[HSE06 hybrid DFT] amorphous ZrO2, W on Zr's site (remark: this method missed its lab check; a learned potential made the glass; only 2 of 6 sites gave a value): standard deviation over sites of the vertical level above valence band (charge 0 to -1) = 0.20 eV
[HSE06 hybrid DFT] amorphous aluminum-nitrogen (50 at.% Al and 50 at.% N), point defect Ti_i (remark: this method missed its lab check in oxides; a learned potential made the glass; only 3 of 6 sites gave a value): standard deviation over sites of the vertical level above valence band (charge +2 to +1) = 0.19 eV, standard deviation over sites of the vertical level above valence band (charge +1 to 0) = 0.03 eV
[HSE06 hybrid DFT] amorphous Y2O3, Pd on Y's site (remark: this method missed its lab check; a learned potential made the glass; often inside a band): standard deviation over sites of the vertical level above valence band (charge -2 to -3) = 0.58 eV
[HSE06 hybrid DFT] amorphous aluminum-silicon-oxygen (25 at.% Al, 12.5 at.% Si and 62.5 at.% O), point defect Cu_Al (remark: this method missed its lab check; a learned potential made the glass; HSE06 spreads holes too much in silica): standard deviation over sites of the vertical level above valence band (charge 0 to -1) = 0.33 eV, standard deviation over sites of the vertical level above valence band (charge -2 to -1) = 0.56 eV